Computed values

We ran DFT-r2SCAN on FrK(ClO4)2 [R-3m] and found that its electron effective mass for density of states calculations is 0.53 mₑ, its CB effective density of states at room temperature is 9.6e+18 per cm³, its CB1–CB2 separation is 1.31 eV, its hole eff. mass is 24 mₑ, its m_dh* is 27 mₑ and its valence band effective density of states N_v at room temperature is 3.6e+21 per cm³.
When Cs2Pb(SeO3)2 [R-3m] is calculated with DFT-r2SCAN, the Se 4p PDOS per atom integrated over occupied states is 2.2, the DOS-weighted average of E − E_VBM over occupied Se 4p states is -4.89 eV, the O 2p PDOS per atom integrated over occupied states is 4.9 and the DOS-weighted average of E − E_VBM over occupied O 2p states is -2.66 eV.
We ran r²SCAN+rVV10 on Rb2RhBr2Cl4 [I4/mmm] and found that its density of states at the Fermi level is 0.54 per eV per atom.
We ran DFT-r2SCAN on HfNb2Ge [Cmcm] and found that its DOS at E_F with SOC is 0.55 per eV per atom.
We ran DFT-r2SCAN on La6InSn2 [P-62m] and found that its theoretical E_g is 0.00 eV.
When La2Pd4AgAl3 [P-4m2] is calculated with DFT-r2SCAN, the hyperbolic spectral bandwidth Δ(ħω) is 0.00 eV and the avg. Im ε_inter for λ from 800 to 2500 nm is 39.
When Al3BP3As [Pmm2] (-0.5% (001) biaxial strain) is calculated with DFT-r2SCAN, the min. optical phonon freq. at Γ (imag. as negative) is 98.78 1/cm, the average κ_L at room temperature is 35.73 W m⁻¹ K⁻¹ and the average lattice thermal conductivity of the isotopically pure crystal at room temperature is 35.85 W m⁻¹ K⁻¹.
When MgAg6In5 [C2/m] is calculated with DFT-r2SCAN, the perceptual lightness L* is 93, the a* is -1, the b* value is 1 and the CIELAB chroma C* is 1.
We ran r²SCAN+rVV10 on cerous bromide [Cmcm] and found that its magnetization M is 0.00 μ_B/atom.
When the point defect N_{O} in delafossite silver indium oxide is calculated with DFT-HSE06 (remark: further charges may be stable), the ε(-1/0) − E_v is 0.84 eV and the E_c − ε(-1/0) is 0.78 eV.
When the (0001) surface of InWO4 [P-3m1] is calculated with DFT-r2SCAN, the molecular H2 adsorption energy (DFT, r2SCAN) is -0.06 eV.
We ran r²SCAN with HSE06 band edges on TiGe2 on In2AsP(110) (remark: this method failed a lab check: a barrier's change between two contacts on one III–V crystal; this method failed a lab check: a barrier's change between two nitrides or other such compounds on Si or Ge) and found that its barrier height Φ_Bn is -0.138 eV and its barrier height Φ_Bp is 0.889 eV.